| Compound | Symmetry | Functional | Unit-cell volume [Å³] | Number of formula units Z |
|---|---|---|---|---|
| KN₁₂NaSr₄Ta₂Ti₄ | No. 129 | DFT-r2SCAN | 718.6 | 2 |
| Br₄CaCs₂I₂Sr | No. 139 | DFT-r2SCAN | 861.9 | 2 |